DFT results

[r2SCAN meta-GGA] Li2PbF4 (I-42m): cell volume V = 192.4 Å³, number of formula units Z = 2
[r2SCAN meta-GGA] LuLa3Se6 (Pnnm): cell volume V = 1098 Å³, number of atoms in the cell = 40, volume per atom = 27.46 Å³
[PET-OMat-S (machine-learned potential)] NbTa3N4 (Pmm2): cell volume V = 86.35 Å³, number of atoms in the cell = 8
[r2SCAN meta-GGA] AlCdBa2Si2 (Pmm2): cell volume V (Z = 1) = 174.2 Å³, volume per atom = 29.03 Å³
[r²SCAN+rVV10] NbTi5C5 (C2/m): cell volume V = 246.6 Å³, number of atoms in the cell = 22, volume per atom = 11.21 Å³
[r²SCAN+D3(BJ)] PN2F5 (P1): cell volume V (8 atoms) = 119.6 Å³
[r2SCAN meta-GGA] BaSi2O2N2 (Cmc21): cell volume V (Z = 4) = 371.6 Å³
[r2SCAN meta-GGA] La3Nb3O11 (Pnnn): cell volume V (68 atoms) = 892.8 Å³
[r2SCAN meta-GGA] Ni2MgSb (Fm-3m): cell volume V (16 atoms) = 228.2 Å³
[r2SCAN meta-GGA] TiLaGe3 (P63/mmc): cell volume V = 204.3 Å³, number of formula units Z = 2
[r2SCAN meta-GGA] Ta2MgLiO4F (P-6c2): cell volume V (Z = 6) = 575.6 Å³
[r2SCAN meta-GGA] Co2BaGe2O7 (C2/c): cell volume V (96 atoms) = 1346 Å³
[GGA-PBEsol] HgAg2SiS4 (I-42m): cell volume V = 347.3 Å³, number of formula units Z = 2
[GGA-PBEsol] ScAg5Si (P4/mmm): cell volume V = 124.6 Å³, number of formula units Z = 1
[PET-OMAD-S (machine-learned potential)] HgPd2Ti (Fm-3m): cell volume V = 255.5 Å³, number of formula units Z = 4
[r²SCAN+rVV10] Ir2Sn3Te3 (R-3): cell volume V (hexagonal axes, 48 atoms) = 1238 Å³
[OFR2] AgHf (P4/nmm): cell volume V = 75.52 Å³, number of atoms in the cell = 4
[GGA-PBEsol] Ba5SrTiO8 (Immm): cell volume V (30 atoms) = 572.4 Å³, volume per atom = 19.08 Å³
[r2SCAN meta-GGA] RuAl2Sn4 (C2): cell volume V = 4016 Å³, number of atoms in the cell = 154, volume per atom = 26.08 Å³
[GGA-PBEsol] Al4FeMn3 (P4/mmm): cell volume V = 97.69 Å³, number of formula units Z = 1
[r²SCAN+rVV10] C10H20CuN2O6 (P21/c): cell volume V = 691.1 Å³, number of formula units Z = 2, volume per atom = 8.860 Å³
[GGA-PBE] CuAgLa2As4 (P-4m2): cell volume V = 175.8 Å³, number of atoms in the cell = 8
[MACE-MPA-0 (machine-learned potential)] C14 Laves phase Fe2Ti (P63/mmc): cell volume V (12 atoms) = 154.9 Å³
[r2SCAN meta-GGA] TiBaNa2O4 (I-42m): cell volume V (Z = 2) = 242.4 Å³
[r2SCAN meta-GGA] ZnBe3SeTe3 (Pm): cell volume V = 181.6 Å³, number of atoms in the cell = 8, volume per atom = 22.70 Å³
[PET-OMat-S (machine-learned potential)] B2 cobalt aluminide (Pm-3m): cell volume V (Z = 1) = 23.18 Å³
[r2SCAN meta-GGA] ZnCuK2Te4 (I-4m2): cell volume V = 487.4 Å³, number of atoms in the cell = 16
[MACE-MPA-0 (machine-learned potential)] Ga5CoY (P4/mmm): cell volume V (Z = 1) = 122.4 Å³, volume per atom = 17.48 Å³
[r²SCAN+rVV10] Bi2NaKTe4 (R-3m): cell volume V (hexagonal axes) = 823.0 Å³, number of formula units Z = 3
[PET-OMAD-S+D3(BJ) (machine-learned potential)] CsRbPdBr6 (F-43m): cell volume V (36 atoms) = 1039 Å³
[r²SCAN+rVV10] AgSrPoF (P4/nmm): cell volume V (Z = 2) = 187.5 Å³
[GGA-PBEsol] RhMgKH6 (F-43m): cell volume V = 365.7 Å³, number of atoms in the cell = 36, volume per atom = 10.16 Å³